Calculated properties

According to DFT (PBE), Al3InN4 (Pm-3m) has a unit-cell volume (8 atoms) of 78.63 Å³. According to PET-OMat-S (machine-learned potential), Pt₃Ni₂In (No. 123) has a cell volume V of 88.58 Å³ and a number of formula units Z of 1. According to revPBE, CdI2-type vanadium dichloride (remark: it relaxed far from the starting structure) has a conventional cell volume of 90.81 Å³ and a number of formula units Z of 1. According to r2SCAN+rVV10, HfC₂O₅ (No. 1) has a conventional cell volume of 796.2 Å³, a number of formula units Z of 8 and a volume per atom of 12.44 Å³. According to SevenNet-0 (machine-learned potential), NaAgPtF₆ (No. 149) has a unit cell volume (Z = 1) of 138.8 Å³ and a volume per atom of 15.42 Å³. According to MACE-MPA-0 (machine-learned potential), GaAlIn₂O₆ (No. 8) has a volume of the unit cell of 240.2 Å³ and a number of formula units Z of 2. According to r2SCAN+U, CaNi₂O₄ (No. 15) has a unit-cell volume of 310.2 Å³ and a number of atoms in the cell of 28. According to PET-OMat-S (machine-learned potential), Y₂TaCo₂ (No. 71) has a volume of the conventional unit cell of 194.3 Å³, a number of atoms in the cell of 10 and a volume per atom of 19.43 Å³. According to DFT-LDA, LaYGaAl (No. 216) has a volume of the unit cell (16 atoms) of 378.8 Å³. At the DFT (PBEsol) level, CrAsTe (No. 198) shows a conventional cell volume of 246.9 Å³ and a number of atoms in the cell of 12. At the r2SCAN+rVV10 level, silver metagermanate (No. 86) shows a conventional cell volume (48 atoms) of 685.0 Å³. At the r2SCAN+rVV10 level, La3LuSe6 (Pnnm) shows a unit cell volume (Z = 4) of 1080 Å³. According to DFT (PBEsol), Ti₄TaW₃C₄ (No. 8) has a volume of the unit cell of 301.7 Å³ and a number of atoms in the cell of 24. At the BEEF-vdW level, ordered Mg₀.₈Zn₀.₂S₀.₄Te₀.₂Se₀.₄ (No. 8) shows a conventional cell volume of 522.7 Å³ and a number of atoms in the cell of 20. According to r2SCAN+U, Ni2(SeO3)Cl2 (Pnma) has a conventional cell volume of 480.3 Å³ and a number of atoms in the cell of 32. According to r2SCAN meta-GGA, Na2PbNpO6 (P21/c) has a cell volume (20 atoms) of 267.0 Å³. At the r2SCAN+rVV10 level, Rb₂AgIrBr₆ (No. 225) shows a unit cell volume (Z = 4) of 1168 Å³. At the r2SCAN+SOC level, RbPbI3 (R-3c) shows a cell volume (hexagonal axes) of 1441 Å³ and a number of formula units Z of 6. At the DFT (PBE) level, TiTaNbCo₉ (No. 99) shows a unit cell volume of 141.5 Å³ and a number of formula units Z of 1. According to MACE-MPA-0 (machine-learned potential), Fe₇InAl₄ (No. 164) has a unit cell volume (Z = 1) of 156.1 Å³. According to DFT (PBEsol), HfZr₂NbSe₈ (No. 139) has a unit cell volume of 535.7 Å³, a number of atoms in the cell of 24 and a volume per atom of 22.32 Å³. According to DFT (PBEsol), pyrite-type iron ditelluride has a cell volume of 235.8 Å³ and a number of formula units Z of 4. According to PET-OMat-S (machine-learned potential), FeAu₇ (No. 139) has a cell volume V of 278.9 Å³ and a number of atoms in the cell of 16. According to r2SCAN meta-GGA, Ba3Zn4Si4 (Immm) has a unit cell volume (Z = 2) of 524.7 Å³. At the r2SCAN meta-GGA level, Pa₂CrSi₂ (No. 63) shows a unit cell volume of 397.6 Å³, a number of formula units Z of 4 and a volume per atom of 19.88 Å³. According to r2SCAN meta-GGA, Gd₂CBr (No. 194) has a conventional cell volume of 172.6 Å³ and a number of atoms in the cell of 8. According to PET-OMAD-S (machine-learned potential), ordered MgSi₀.₅Ge₀.₅P₀.₅As₁.₅ (No. 1) has a unit cell volume of 186.2 Å³, a number of atoms in the cell of 8 and a volume per atom of 23.28 Å³. At the DFT (PBEsol) level, BeAl₂SiAs₄ (No. 121) shows a unit cell volume (Z = 2) of 332.7 Å³. At the r2SCAN meta-GGA level, Na₂La₂Si₃O₁₀ (No. 139) shows a unit cell volume of 365.4 Å³ and a number of atoms in the cell of 34. According to r2SCAN meta-GGA, Mg₂BeSi₃N₆ (No. 4) has a unit cell volume (Z = 2) of 235.0 Å³ and a volume per atom of 9.790 Å³. According to r2SCAN+SOC, Ta₆SeS (No. 200) has a unit cell volume of 134.2 Å³, a number of formula units Z of 1 and a volume per atom of 16.78 Å³. According to PET-MAD-S 1.6 (machine-learned potential), LaCN₂F (No. 63) has a volume of the conventional unit cell of 267.1 Å³ and a number of atoms in the cell of 20.